When In2ZnGeN4 [I-42m] is calculated with r²SCANh, the total magnetic moment per atom is 0.00 μB/atom.
When β-Al0.5Ga1.5O3/β-Al1.5In0.5O3 on β-Al1.5In0.5O3(−201) is calculated with a dielectric-dependent hybrid + SOC, the CBM of β-Al1.5In0.5O3 relative to β-Al0.5Ga1.5O3 is 0.667 eV, the computed bandgap of β-Al0.5Ga1.5O3 is 5.359 eV and the computed bandgap of β-Al1.5In0.5O3 is 6.111 eV.
We ran r2SCAN meta-GGA on BaPdPtAl5 [Imm2] and found that its principal component of the electric field gradient at the barium site is 11.7 ×10²¹ V/m², its asymmetry parameter of the electric field gradient at Ba is 0.39, its Ba NQCC (absolute value) is 67.0 MHz, its frequency of the uppermost Ba NQR line is 34.3 MHz and its principal component of the electric field gradient at the palladium site is 1.03 ×10²¹ V/m².
We ran r²SCAN+U on Na2CaUF8 (sodium calcium uranium fluoride) [I-4m2] and found that its saturation magnetization is 0.14 T.
We ran r2SCAN meta-GGA on CaSn2O10P2 [Fddd] and found that its computed energy band gap is 3.34 eV.
When SnPF7 [P1] is calculated with r²SCAN+rVV10 and r²SCAN (remark: signs depend on the cell's orientation), the piezoelectric constant e11 is -0.95 C/m², the piezoelectric constant e12 is -0.18 C/m², the piezoelectric constant e13 is -0.17 C/m², the piezoelectric constant e14 is 0.07 C/m², the piezoelectric constant e15 is 0.14 C/m² and the piezoelectric constant e16 is -0.11 C/m².
When Y4InTe3 (yttrium indium telluride) [Cmmm] is calculated with r²SCAN+rVV10, the reflectivity at 450 nm is 30 %, the reflectivity at 550 nm is 35 %, the reflectivity at 633 nm is 37 % and the reflectivity at 650 nm is 37 %.
When intermetallic Co5Rh2Ni [Cm] is calculated with r2SCAN meta-GGA, the total magnetic moment per atom is 1.45 μB/atom.
When a MoAl5/ZnTe(001) stack is calculated with r2SCAN meta-GGA, the interfacial energy σ is 1.15 J m⁻².
We ran r²SCAN + SOC on PdSnSe3 (palladium tin selenide) [C2/m] (remark: The undoped crystal's own electrons and holes change the coefficient by 10 μV/K or more up to 10¹⁹ per cm³ at 900 K, and the second set's often at heavier doping and lower temperature too. Those values hang on the gap, and on giving electrons and holes the same relaxation time. r2SCAN usually makes a gap too narrow) and found that its intrinsic Seebeck coefficient along the direction of highest electrical conductivity at 600 K is -380 μV/K, its intrinsic Seebeck coefficient along the direction of highest electrical conductivity at 900 K is -290 μV/K, its Seebeck coefficient α without doping (second most conductive axis, T = 600 K) is -576 μV/K, its Seebeck coefficient α without doping (second most conductive axis, T = 900 K) is -409 μV/K, its intrinsic Seebeck coefficient along the least conductive principal axis at 600 K is 122 μV/K and its intrinsic Seebeck coefficient along the least conductive principal axis at 900 K is 107 μV/K.
When C5H10Br2O2 [P21/c] is calculated with r²SCAN+rVV10, the band-gap shift per unit pressure is -23.5 meV/GPa, the computed band gap volume deformation potential is 0.32 eV, the computed aV (lowest direct gap) is 0.44 eV and the bulk modulus −V(∂P/∂V) is 13.5 GPa.
We ran r2SCAN meta-GGA on AgNi5Te8 (silver nickel telluride) [F-43m] and found that its ħω_p (intraband, unscreened) is 3.42 eV, its lowest plasmon energy ħω_pl is 17.32 eV, its plasmonic quality factor −ε1/ε2 at 633 nm is 0.35, its solar absorptance at zero transmittance is 40 %, its light transmittance τv of a 10 nm layer is 36 % and its average imaginary part of the interband relative permittivity (800–2500 nm) is 38.
When ZrCo2P2 (zirconium cobalt phosphide) [I4/mmm] is calculated with r2SCAN meta-GGA, the compression modulus is 205 GPa.
We ran r²SCAN+rVV10 on SrCl2(110) on a ScAlN2(110) [wurtzite (10-10)] substrate and found that its ideal work of separation is 1.50 J m⁻², its minimum interfacial distance is 2.43 Å and its interfacial dipole energy is 0.0315 eV.
We ran MACE-MPA-0 (machine-learned potential) on n = 3 Ruddlesden-Popper Pb3Ba4O10 and found that its softest optical mode frequency at q = 0 (negative if unstable) is 39.58 cm⁻¹.
We ran r2SCAN meta-GGA on a (100) slab of NiIr3O6 (nickel iridium oxide) [P2/m] (outermost layer O, subsurface O and NiIr) and found that its vacuum work function is 6.75 eV.